Within DFT (PBEsol), PtRhCo2 [R-3m] is found to have a unit-cell volume (hexagonal axes, 12 atoms) of 152.2 Å³.